[r2SCAN] Mn2NbGa in P4/mmm, tetragonal: net spin moment = 1.2 Bohr magnetons per atom
[PBEsol] YCoC in P42/mmc, tetragonal (remark: the magnetic order is undecided): net spin moment = 0.1 Bohr magnetons per atom
[r2SCAN] BaCrMoTe4 in P-1, triclinic (remark: the magnetic order is undecided): net spin moment = 0.4 Bohr magnetons per atom
[r2SCAN] Ti2Pt6B in Fm-3m (remark: doubtful: two programs disagree under PBEsol): net spin moment = 0.3 Bohr magnetons per atom
[r2SCAN] Co in P4132, -1.2% biaxial strain in the (001) plane: net spin moment = 1.8 Bohr magnetons per atom; vs measured: unstrained Co (α): saturation moment per atom 1.71 μB
[r2SCAN] Pd2Al3O7 in C2/m (remark: the magnetic order is undecided): net spin moment = 0.0 Bohr magnetons per atom
[r²SCAN+rVV10] 2H-SnS2 in P-3m1: net spin moment = 0.0 Bohr magnetons per atom
[PBEsol] Hf4VCN4 in I4mm, tetragonal: net spin moment = 0.1 Bohr magnetons per atom